Computed values

When the silver indium fluoride Ag$_5$In$_2$F$_{12}$ [#12] is calculated with r²SCAN shifted to the HSE06 gap, the calculated blueshift of the absorption onset from the bandgap is 0.01 eV, the direct optical absorption onset E$_{onset}$ at 10 μm⁻¹ is 2.08 eV, the α$_{direct}$ at λ = 589 nm is 13 per μm and the ideal solar conversion efficiency of a 0.5 micron thick PV cell without phonon-assisted absorption is 26.4 %. We ran r²SCAN shifted to the HSE06 gap on the gadolinium erbium silver sulfide GdErAg$_2$S$_4$ [#35] (remark: 4f levels left out) and found that its calculated blueshift of the absorption onset from the bandgap is 0.56 eV, its direct optical absorption onset E$_{onset}$ at 10 μm⁻¹ is 3.19 eV, its α$_{direct}$ at λ = 589 nm is 0.00 per μm and its ideal solar conversion efficiency of a 0.5 micron thick PV cell without phonon-assisted absorption is 5.8 %. When Cu2PtCl6 [R-3] is calculated with r²SCAN+rVV10 shifted to the HSE06 gap, the calculated blueshift of the absorption onset from the bandgap is 0.12 eV, the direct optical absorption onset E$_{onset}$ at 10 μm⁻¹ is 2.10 eV, the α$_{direct}$ at λ = 589 nm is 11 per μm and the ideal solar conversion efficiency of a 0.5 micron thick PV cell without phonon-assisted absorption is 19.0 %. When Sr$_2$TaO$_3$N [#63] is calculated with r²SCAN shifted to the HSE06 gap, the calculated blueshift of the absorption onset from the bandgap is 0.00 eV, the direct optical absorption onset E$_{onset}$ at 10 μm⁻¹ is 4.23 eV and the ideal solar conversion efficiency of a 0.5 micron thick PV cell without phonon-assisted absorption is 22.4 %. When the terbium chromium nitride Tb$_2$CrN$_4$ [#11] is calculated with r²SCAN shifted to the HSE06 gap (remark: 4f levels left out), the calculated blueshift of the absorption onset from the bandgap is 0.52 eV, the direct optical absorption onset E$_{onset}$ at 10 μm⁻¹ is 3.06 eV, the α$_{direct}$ at λ = 589 nm is 0.00 per μm and the ideal solar conversion efficiency of a 0.5 micron thick PV cell without phonon-assisted absorption is 8.4 %. We ran r²SCAN+rVV10 shifted to the HSE06 gap on the potassium yttrium actinium telluride K$_2$YAcTe$_4$ [#10] and found that its calculated blueshift of the absorption onset from the bandgap is 0.55 eV, its direct optical absorption onset E$_{onset}$ at 10 μm⁻¹ is 2.98 eV, its α$_{direct}$ at λ = 589 nm is 0.00 per μm and its ideal solar conversion efficiency of a 0.5 micron thick PV cell without phonon-assisted absorption is 6.8 %. We ran r²SCAN+rVV10 shifted to the HSE06 gap on Ba$_5$P$_2$OS [#36] and found that its calculated blueshift of the absorption onset from the bandgap is 0.05 eV, its direct optical absorption onset E$_{onset}$ at 10 μm⁻¹ is 2.41 eV, its α$_{direct}$ at λ = 589 nm is 3.7 per μm and its ideal solar conversion efficiency of a 0.5 micron thick PV cell without phonon-assisted absorption is 30.1 %. When the calcium lanthanum molybdenum oxide CaLa$_2$MoO$_6$ [#14] is calculated with r²SCAN+U shifted to the HSE06 gap, the calculated blueshift of the absorption onset from the bandgap is 0.19 eV, the direct optical absorption onset E$_{onset}$ at 10 μm⁻¹ is 4.01 eV, the α$_{direct}$ at λ = 589 nm is 1.0 per μm and the ideal solar conversion efficiency of a 0.5 micron thick PV cell without phonon-assisted absorption is 8.1 %. When Tl2Ce2MnS6 [C2/m] is calculated with r²SCAN+rVV10 shifted to the HSE06 gap, the calculated blueshift of the absorption onset from the bandgap is 0.09 eV, the direct optical absorption onset E$_{onset}$ at 10 μm⁻¹ is 1.67 eV, the α$_{direct}$ at λ = 589 nm is 13 per μm and the ideal solar conversion efficiency of a 0.5 micron thick PV cell without phonon-assisted absorption is 29.1 %. We ran r²SCAN+rVV10 shifted to the HSE06 gap on RbKGeBr4 [I4mm] and found that its calculated blueshift of the absorption onset from the bandgap is 0.00 eV, its α$_{direct}$ at λ = 589 nm is 11 per μm and its ideal solar conversion efficiency of a 0.5 micron thick PV cell without phonon-assisted absorption is 31.4 %. When Cs2AtBr7 [I4/mmm] is calculated with r²SCAN+rVV10 shifted to the HSE06 gap, the calculated blueshift of the absorption onset from the bandgap is 0.00 eV, the direct optical absorption onset E$_{onset}$ at 10 μm⁻¹ is 2.25 eV, the α$_{direct}$ at λ = 589 nm is 0.00 per μm and the ideal solar conversion efficiency of a 0.5 micron thick PV cell without phonon-assisted absorption is 17.5 %. When the cesium uranium tungsten oxide CsUWO$_6$ [#74] is calculated with r²SCAN+U shifted to the HSE06 gap, the calculated blueshift of the absorption onset from the bandgap is 1.59 eV, the direct optical absorption onset E$_{onset}$ at 10 μm⁻¹ is 4.26 eV, the α$_{direct}$ at λ = 589 nm is 0.00 per μm and the ideal solar conversion efficiency of a 0.5 micron thick PV cell without phonon-assisted absorption is 0.3 %. We ran r²SCAN+rVV10 shifted to the HSE06 gap on the rubidium lead uranium sulfide Rb$_2$PbUS$_4$ [#10] and found that its calculated blueshift of the absorption onset from the bandgap is 0.29 eV, its direct optical absorption onset E$_{onset}$ at 10 μm⁻¹ is 3.14 eV, its α$_{direct}$ at λ = 589 nm is 0.00 per μm and its ideal solar conversion efficiency of a 0.5 micron thick PV cell without phonon-assisted absorption is 7.0 %. We ran r²SCAN shifted to the HSE06 gap on RuP$_4$ (ruthenium tetraphosphide) [#15] and found that its calculated blueshift of the absorption onset from the bandgap is 0.26 eV, its direct optical absorption onset E$_{onset}$ at 10 μm⁻¹ is 2.01 eV, its α$_{direct}$ at λ = 589 nm is 14 per μm and its ideal solar conversion efficiency of a 0.5 micron thick PV cell without phonon-assisted absorption is 23.1 %. When the lithium nickel iridium oxide LiNiIrO$_4$ [#74] is calculated with r²SCAN+U shifted to the HSE06 gap, the calculated blueshift of the absorption onset from the bandgap is 0.00 eV, the direct optical absorption onset E$_{onset}$ at 10 μm⁻¹ is 1.28 eV, the α$_{direct}$ at λ = 589 nm is 27 per μm and the ideal solar conversion efficiency of a 0.5 micron thick PV cell without phonon-assisted absorption is 25.3 %. We ran r²SCAN shifted to the HSE06 gap on ordered Mg$_{0.75}$Hg$_{0.25}$O [#31] and found that its calculated blueshift of the absorption onset from the bandgap is 0.25 eV, its direct optical absorption onset E$_{onset}$ at 10 μm⁻¹ is 3.42 eV, its α$_{direct}$ at λ = 589 nm is 0.00 per μm and its ideal solar conversion efficiency of a 0.5 micron thick PV cell without phonon-assisted absorption is 6.1 %.